{"formula": "CdAu2Al", "sg": "Cm", "xc": "PET-OMAD-S (machine-learned potential)", "volume [Å³/atom]": 17.4}
{"formula": "Ge2WF8", "sg": "P-1", "xc": "r2SCAN+U+rVV10", "mean on site force constant (Ge) [N/m]": 172, "mean on site force constant (W) [N/m]": 596, "mean on site force constant (F) [N/m]": 126}
{"formula": "epsilon-Bi2O3", "case": "(110) surface, top layer BiO, then BiO and 2 O", "xc": "DFT (r2SCAN)", "tensile surface stress averaged over directions [N/m]": 0.0}
{"formula": "Mn2GeSe4", "sg": "I-42m", "xc": "r2SCAN+rVV10 shifted to the HSE06 gap", "theoretical onset above band gap [eV]": 0.36, "onset of direct absorption at 10 per μm [eV]": 2.83, "direct absorption at 589 nm [per μm]": 0.00, "efficiency of an ideal solar cell 0.5 μm thick by direct absorption [%]": 6.5}
{"formula": "ScSbSe", "sg": "P4/nmm", "xc": "DFT-PBEsol", "lowest optical phonon at the zone centre (negative if imaginary) [cm⁻¹]": 47.46, "resistivity from phonons at 300 K (in the basal plane) [μΩ cm]": 10.08, "resistivity from phonons at 300 K (along c) [μΩ cm]": 137.7, "electron-phonon coupling constant λ": 0.325, "electrons' mean free path at 300 K [nm]": 11.35}
{"formula": "MoNi3", "sg": "Pmmn", "xc": "DFT (r2SCAN)", "rms displacement along one axis at 298 K (Mo) [Å]": 0.057, "rms displacement along one axis at 298 K (Ni) [Å]": 0.065}
{"formula": "Ti in place of Ni at the interface of NiSi2(111) on Si(111), type B", "case": "1.95×10¹⁴ per cm²", "xc": "hybrid DFT (HSE06)", "remark": "another sort of site lies lower; an idealized interface; the same calculation in r2SCAN failed its lab check", "energy relative to the main interface site (in place of Ni, in the second atomic layer of NiSi2) [eV]": 0.00, "energy relative to the main interface site (in place of Si, in the third atomic layer of NiSi2) [eV]": -1.35, "energy relative to the main interface site (in place of Ni, in the interior of NiSi2) [eV]": -0.14}
{"formula": "Rb2TlBi", "sg": "P21/m", "xc": "r2SCAN shifted to the HSE06 gap + spin-orbit coupling", "refractive index at 589 nm (along b)": 2.68, "refractive index at 589 nm (at 40° from c)": 1.96, "refractive index at 589 nm (at 20° from a)": 3.06}
{"formula": "BiTe2", "sg": "C2/m", "case": "two-dimensional (2D) nanosheet, 3-layer", "xc": "rVV10", "cleavage energy [J/m2]": 0.51}
{"formula": "SnTeS4", "sg": "P2/m", "xc": "r2SCAN+rVV10", "hole mass (at 12° from a) [m_e]": 0.45, "hole mass (along b) [m_e]": 0.61, "hole mass (at 12° from the normal to the ab plane) [m_e]": 2.0}
{"formula": "NbSb3O8", "sg": "Pc", "xc": "r2SCAN+rVV10", "net moment [μB/atom]": 0.00}
{"formula": "IrSiS", "sg": "P21/c", "case": "N-for-S substitution, at the allowed chemical potentials that minimize its formation energy", "xc": "r2SCAN with HSE06 band edges", "formation energy with Fermi level at valence band top (charge 0) [eV]": 4.21, "formation energy with Fermi level at valence band top (charge -1) [eV]": 4.43}